Computed values

We ran DFT (r2SCAN) on Ni9CuSi2 (P4/mmm) and found that its unit cell volume (12 atoms) is 126.2 Å³. When RbLiZnO2 (C2/m) is calculated with DFT (PBEsol), the unit cell volume is 269.5 Å³ and the number of formula units Z is 4. We ran r²SCAN+rVV10 on Li2BiSbSe4 (C2) and found that its unit cell volume (Z = 2) is 381.8 Å³. When AgBiP2S6 (P-1) is calculated with revPBE (remark: it relaxed far from the starting structure), the unit cell volume is 667.6 Å³, the number of atoms in the cell is 20 and the volume per atom is 33.38 Å³. When Ga2SiO4F2 (Pnma) is calculated with DFT (r2SCAN), the unit cell volume is 370.8 Å³ and the number of atoms in the cell is 36. When ErNbAl4 (F-43m) is calculated with PBEsol+U, the unit cell volume is 416.6 Å³, the number of atoms in the cell is 24 and the volume per atom is 17.36 Å³. We ran rigid-ion Morse (force field) on ZnAl2O4 spinel (Fd-3m) and found that its unit cell volume is 522.1 Å³, its number of atoms in the cell is 56 and its volume per atom is 9.322 Å³. When lithium phosphate monobasic (C222) is calculated with r²SCAN+D4, the unit cell volume (Z = 2) is 150.4 Å³.